r²SCAN predicts that Ca<sub>2</sub>HfZrAs<sub>4</sub> [P2/m, no. 10] has a free-carrier plasma energy without interband screening of 1.95 eV, a minimum Drude plasma frequency over polarization directions of 1.70 eV, a lowest plasmon energy of 16.72 eV, a solar absorptance of an opaque sample of 58 %, a T<sub>vis</sub> of a 10 nm film of 42 % and a hyperbolic bandwidth of 0.00 eV.
PET-OMAD-S (machine-learned potential) gives Ta<sub>2</sub>V<sub>2</sub>C<sub>3</sub> [R3m, no. 160] a frequency of the lowest Γ-point optical mode (negative values denote imaginary frequencies) of 70.57 cm-1.
r²SCAN gives the orthorhombic inverse perovskite Ca<sub>3</sub>GeO(100) surface [Pnma, no. 62] (Ca-terminated, with CaGeO beneath) (remark: The ionisation energy lies outside the usual range, so it may be wrong) a surface energy per unit area of 0.85 J/m2.
r²SCAN gives BiGaTi2S6 [P21/m] an electric field gradient V<sub>zz</sub> at Bi of 21.4 ×10²¹ V/m², a Bi-site field-gradient asymmetry parameter of 0.89, an abs(C<sub>Q</sub>) for Bi of 218 MHz, a highest Bi NQR frequency of 33.9 MHz, an electric field gradient V<sub>zz</sub> at Ga of 2.94 ×10²¹ V/m² and a Ga-site field-gradient asymmetry parameter of 0.45.
GGA-PBEsol gives LiCu<sub>2</sub>Ge [Fm-3m, no. 225] (same cell size and shape as LiAg<sub>2</sub>Ge) a D(E) averaged from about 0.2 eV below to about 0.2 eV above E<sub>F</sub> of 0.278 states/eV per atom, a ⟨v<sub>F</sub>⟩ of 9.085 10⁵ m/s, a C<sub>11</sub> of 31.22 GPa, a C<sub>12</sub> of 17.61 GPa and a C<sub>44</sub> of -25.52 GPa.
r²SCAN gives Li<sub>6</sub>Gd(BO<sub>3</sub>)<sub>3</sub> [P2<sub>1</sub>/c, no. 14] (at a temperature of 300 K) a wavenumber below which modes carry 50% of the heat in a polycrystal with 100 nm grains of 56 cm-1 and a wavenumber below which modes carry 90% of the heat in a polycrystal with 100 nm grains of 151 cm-1.
r²SCAN predicts that Ba<sub>2</sub>Cu<sub>4</sub>SnSb<sub>3</sub> [P-4m2, no. 115] has a DOS(E<sub>F</sub>) of 0.31 per eV per atom.
r²SCAN predicts that Sr(N<sub>3</sub>)F [P2<sub>1</sub>/m, no. 11] has a shear modulus of 20.7 GPa, a Young's modulus of 52.3 GPa, a negative ratio of transverse to axial strain of 0.26, a calculated density of 3.42 g/cm³, an inverse volume compressibility of 30.4 GPa and a universal anisotropy index A^U of 2.6.
HSE gives H on O's site in Pb2ZrTiO6 [R3m] (site 9b at 0.17 0.83 0.29) a ZPL for capture of a valence-band hole (initial charge state 0) of 3.06 eV, a relaxation energy E<sub>rel</sub> (hole capture, initial charge 0) of 1.01 eV, an avg. phonon energy (h⁺ capture at q = 0) of 79 meV, a classical barrier for nonradiative hole capture in charge state 0 of 1.04 eV, a luminescence band maximum for radiative capture of a hole by the defect with charge 0 of 2.05 eV and a photoluminescence linewidth at 300 K for recombination of a valence-band hole with the defect in charge state 0 of 0.70 eV.
HSE06 with spin–orbit coupling gives a Hg<sub>0.5</sub>Zn<sub>0.5</sub>S<sub>0.125</sub>Se<sub>0.875</sub>/Hg<sub>0.125</sub>Zn<sub>0.8125</sub>Cd<sub>0.0625</sub>S heterostructure, strained to MgS (110) a CBO (Hg<sub>0.125</sub>Zn<sub>0.8125</sub>Cd<sub>0.0625</sub>S relative to Hg<sub>0.5</sub>Zn<sub>0.5</sub>S<sub>0.125</sub>Se<sub>0.875</sub>) of 0.604 eV, a VBO (Hg<sub>0.5</sub>Zn<sub>0.5</sub>S<sub>0.125</sub>Se<sub>0.875</sub> relative to Hg<sub>0.125</sub>Zn<sub>0.8125</sub>Cd<sub>0.0625</sub>S) of 0.811 eV, a theoretical energy gap of Hg<sub>0.5</sub>Zn<sub>0.5</sub>S<sub>0.125</sub>Se<sub>0.875</sub> of 0.893 eV and a theoretical energy gap of Hg<sub>0.125</sub>Zn<sub>0.8125</sub>Cd<sub>0.0625</sub>S of 2.308 eV.
r²SCAN predicts that Co<sub>2</sub>Ni<sub>3</sub>Ir [C2/m, no. 12] has a cell volume per atom of 11.4 A^3/atom.
HSE06+D3(BJ) gives P<sub>4</sub>Se<sub>3</sub> [Pnma, no. 62] (same cell size and shape as As<sub>4</sub>Se<sub>3</sub>) a theoretical E<sub>gap</sub> of 2.34 eV.